First-principles data

With PBEsol, we obtain for the (11-20) surface plane of ZnSiO3 [#160] (11.0 Å thick) a surface energy of 0.00 J/m2. With r2SCAN, we obtain for LaZrNi4Ga2 intermetallic [#187] a resistivity from phonons at 300 K (in the basal plane) of 29.82 μΩ cm, a resistivity from phonons at 300 K (along c) of 143.3 μΩ cm, an electron-phonon coupling constant λ of 0.719 and an electrons' mean free path at 300 K of 4.504 nm. With MACE-MPA-0 (machine-learned potential), we obtain for SrCa2Pd9 [R-3m] a formation energy of -0.56 eV/atom. Calculations on SrLu2Y9Zn2S10 [#129] with r2SCAN yield a bulk modulus of 85 GPa. Calculations on La3P2O [#71] with HSE06 (remark: without LO-TO splitting) yield a highest zone-center phonon frequency of 294 cm-1. Calculations on CdSb2Te4 [R-3m] with r2SCAN+rVV10 yield a formation energy of -0.22 eV/atom. Calculations on lithium niobium oxide (LiNbO2) [#194] (under uniaxial strain of +2% in the [11-20] direction) with r2SCAN yield an energy relative to the unstrained cell of 4.557 meV/atom and a uniaxial stress, positive in tension of 7.920 GPa. With PET-MAD-S 1.6 (machine-learned potential), we obtain for ordered ZrSi0.75Ge0.25 [#6] a bulk modulus of 124 GPa. Calculations on the (10-10) surface plane of lanthanum magnesium zinc phosphide (LaMg2ZnP3) [#194] (terminated by Mg2P (out of Mg2ZnP3) over ZnP2 (out of Mg2ZnP3) and 2 La, from the bulk band edges) with HSE06 yield a surface electron affinity of 3.72 eV. Calculations on γ′-GaSe [R-3m] with r2SCAN+D3(BJ) yield a computed smallest direct gap of 1.297 eV. In the lab, GaSe (hexagonal layered) shows a smallest direct gap of 2.2 eV. Calculations on CuAlTeSe [#24] with r2SCAN+rVV10 yield a computed least direct gap of 1.18 eV. With r2SCAN, we obtain for the (111) surface of B20 RuGe [P213] (ending in Ru over 3 Ge) a work function of 4.56 eV. With PBEsol, we obtain for CoPt2Pd intermetallic [#123] (up-down-up-down spin configuration) a largest spin moment on one atom of 1.657 μB and a density of states within about 0.4 eV of the Fermi level of 1.536 states/eV per atom. Calculations on MgZn3O4 [Pmn21] with r2SCAN (remark: signs depend on the cell's orientation) yield a piezoelectric strain coefficient (d15) of 11.5 pC/N, a piezoelectric strain coefficient (d24) of 11.5 pC/N, a piezoelectric strain coefficient (d31) of 6.2 pC/N, a piezoelectric strain coefficient (d32) of 6.2 pC/N and a piezoelectric strain coefficient (d33) of -13.1 pC/N. With r2SCAN, we obtain for LaNi4Au intermetallic [#216] a net magnetic moment of 0.25 μB/atom. With PBEsol, we obtain for strontium molybdenum oxide (Sr3MoO6) [#14] (pressure: 2 GPa) a computed band gap of 2.36 eV. With r2SCAN, we obtain for radium beryllium nitride (RaBe2N2) [#140] a mean electron effective mass of 0.33 m_e. Calculations on 1L Bi2Se3/Pb(111) with r2SCAN+rVV10 yield a unrelaxed work of separation of 0.441 J/m², a spacing of 3.11 Å, a work function of the contact of 3.93 eV and a change of vacuum level on adding the sheet of 0.676 eV. With Boltzmann equation in r2SCAN, we obtain for orthorhombic MgSiN2 [#33] a share of the lattice thermal conductivity that is tunnelling between modes at 300 K by the Boltzmann equation in r2SCAN of 0.53 %, a ratio of the best direction's lattice thermal conductivity to the worst's at 300 K by the Boltzmann equation in r2SCAN of 1.13, a lattice thermal conductivity in its worst direction at 300 K by the Boltzmann equation in r2SCAN of 53.65 W/(m K), a mean width of the phonons, as a share of their frequency, at 300 K by the Boltzmann equation in r2SCAN of 0.41 % and a mean lattice thermal conductivity in r2SCAN at 300 K of 58.3 W/(m K). Experiment gives it a thermal conductivity of 23 W/(m K) (ceramic, 300 K). Calculations on YCu11Al intermetallic [#12] with r2SCAN yield a shear modulus of 50 GPa and a Young's modulus of 134 GPa. With r2SCAN, we obtain for strontium zinc iodide (Sr2ZnI6) [#12] a hole mass (harmonic mean over directions) of 1.326 m_e. With HSE06 + SOC, we obtain for the junction between ZnSeTe (Te fraction 0.25) and SiGe (Ge fraction 0.90625) (substrate: Ge(110)) (remark: this method failed a lab check: barrier for electrons) an electron barrier from the first layer into the second of -0.136 eV. Calculations on silicon barium oxynitride glass (Si0.93Ba0.07O0.321N1.073) with r2SCAN+rVV10 (remark: a learned potential made the glass; this method failed its lab check; its conductivities tend to be low) yield a Allen-Feldman thermal conductivity at 300 K of 1.12 W/(m K) and a thermal diffusivity at 300 K of 0.576 mm²/s. Calculations on TiV5W4 intermetallic [#123] with r2SCAN yield a permittivity at 633 nm (ε1) of 1.7 and a permittivity at 633 nm (ε2) of 22. Calculations on ScZr2Ag intermetallic [#51] with r2SCAN yield an elastic constant (C11) of 154 GPa, an elastic constant (C12) of 55.2 GPa, an elastic constant (C13) of 55.4 GPa, an elastic constant (C22) of 129 GPa, an elastic constant (C23) of 75.9 GPa and an elastic constant (C33) of 148 GPa. With r2SCAN, we obtain for the (0 0 1) surface plane of Cu2MgGeSe4 [#121] (terminated by half a plane of Cu over 2 Se) a surface energy of 0.33 J/m2. With r2SCAN, we obtain for Sr2Cu(BO3)2 [#12] a gap slope with pressure of 21.8 meV/GPa, a computed gap slope with log volume of -1.32 eV, a computed least direct gap slope with log volume of -1.22 eV, a log moment slope with log volume of 0.04 and a hydrostatic bulk modulus of 60.5 GPa. Calculations on Mg2Pd8Bi intermetallic [#12] with r2SCAN yield a states at the Fermi level per eV per atom of its element (Pd 4d) of 0.27, a states at the Fermi level per eV per atom of its element (Bi 6s) of 0.11 and a states at the Fermi level per eV per atom of its element (Bi 6p) of 0.43. Calculations on scandium zirconium phosphide (ScZrP) [#189] with r2SCAN yield a states at the Fermi level per eV per atom of its element (Sc 3d) of 0.66, a states at the Fermi level per eV per atom of its element (Zr 4d) of 0.75 and a states at the Fermi level per eV per atom of its element (P 3p) of 0.070. Calculations on barium europium magnesium antimonide (BaEuMgSb2) [#36] with r2SCAN+rVV10 yield a band centre from the Fermi level (filled shells, Sb 5s) of -9.26 eV, an electrons per atom (filled shells, Sb 5p) of 4.5 and a band centre from the Fermi level (filled shells, Sb 5p) of -2.35 eV. Calculations on barium iridium oxide (BaIr2O6) [#162] with r2SCAN yield a bulk over shear modulus of 2.89, a longitudinal sound speed of 4.32 km/s, a transverse sound speed of 2.10 km/s, a mean sound speed of 2.36 km/s, a Debye temperature of 284 K and a minimum lattice thermal conductivity of 0.78 W/(m K). With r2SCAN, we obtain for strontium platinum zinc germanide (Sr2PtZn3Ge4) [#115] an electrons per atom (filled shells, Ge 4p) of 3.5 and a band centre from the Fermi level (filled shells, Ge 4p) of -3.00 eV.